{"compound": "KBaMgGaS₄", "space_group": "I4̄, no. 82", "method": "r²SCAN", "total spin moment [μB/formula unit]": 0.00}
{"compound": "Cd₃AsBr₃", "space_group": "Pm, no. 6", "method": "r2SCAN+rVV10", "total spin moment [μB/formula unit]": 0.00}
{"compound": "delta′-Ti2N", "space_group": "I41/amd", "method": "GGA-PBE", "total spin moment [μB/formula unit]": 0.00}
{"compound": "La-Ni-Pt compound LaNi₄Pt", "space_group": "Cmmm, no. 65", "method": "r²SCAN", "total spin moment [μB/formula unit]": 1.7}
{"compound": "ScPdSi", "space_group": "Pnma", "method": "r²SCAN", "total spin moment [μB/formula unit]": 0.00}
{"compound": "Al6Si4C7N2", "space_group": "R-3m", "method": "r²SCAN", "total spin moment [μB/formula unit]": 0.00}
{"compound": "Ca5Au3", "space_group": "I4/mcm", "method": "r²SCAN", "total spin moment [μB/formula unit]": 0.00}
{"compound": "Mn2Rh3Ge", "space_group": "P-3m1", "method": "r²SCAN", "total spin moment [μB/formula unit]": 9.13}
{"compound": "RhSn₁₀Ge₄SbO₃₂", "space_group": "P1, no. 1", "method": "HSE", "total spin moment [μB/formula unit]": 0.00}
{"compound": "V-Mn-Be compound VMnBe₄", "space_group": "F4̄3m, no. 216", "method": "GGA-PBE", "total spin moment [μB/formula unit]": 0.00}
{"compound": "BaW₂O₆(TeO₃)", "space_group": "Pnma, no. 62", "method": "HSEsol", "total spin moment [μB/formula unit]": 0.00}
{"compound": "InNHCl", "space_group": "P3̄m1, no. 164", "method": "HSE06+D3", "total spin moment [μB/formula unit]": 0.00}
{"compound": "barium bismuth iron oxide (Ba₂BiFeO₆)", "space_group": "R3̄m, no. 166", "method": "r2SCAN+U", "total spin moment [μB/formula unit]": 0.00}
{"compound": "cesium hexafluorostannate(IV)", "space_group": "P3̄m1, no. 164", "method": "HSE", "total spin moment [μB/formula unit]": 0.00}
{"compound": "terbium chromium silicide (TbCr₂Si₂)", "space_group": "I4/mmm, no. 139", "method": "r²SCAN", "remark": "4f moments left out", "total spin moment [μB/formula unit]": 0.00}
{"compound": "TaCoNi8Al2", "space_group": "P4/mmm", "method": "GGA-PBE", "remark": "another spin order may be lower", "total spin moment [μB/formula unit]": 1.30}
{"compound": "indium germanide (In₇Ge₃)", "space_group": "C2/m, no. 12", "method": "r²SCAN", "total spin moment [μB/formula unit]": 0.00}
{"compound": "barium gold hydride (Ba₃AuH₅)", "space_group": "Cmcm, no. 63", "method": "r²SCAN", "total spin moment [μB/formula unit]": 0.00}
{"compound": "xifengite (Fe₅Si₃)", "method": "r²SCAN", "total spin moment [μB/formula unit]": 0.00}
{"compound": "gadolinium triiodide", "space_group": "R3̄, no. 148", "method": "r2SCAN+rVV10", "total spin moment [μB/formula unit]": 0.00}
{"compound": "Sc4Ru3Fe", "space_group": "I4/mmm", "method": "r²SCAN", "remark": "other calculations of this phase find no net moment", "total spin moment [μB/formula unit]": 2.37}
{"compound": "Cs-Pd-In compound Cs₂Pd₄In₃", "space_group": "P3̄m1, no. 164", "method": "r2SCAN+rVV10", "total spin moment [μB/formula unit]": 0.00}
{"compound": "Pt-Ni-Cu compound PtNiCu₂", "space_group": "Pmm2, no. 25", "method": "DFT-LDA", "total spin moment [μB/formula unit]": 0.10}
{"compound": "MoN₂F₄", "space_group": "P1̄, no. 2", "method": "vdW-DF2", "remark": "other calculations of this phase find no net moment", "total spin moment [μB/formula unit]": 2.00}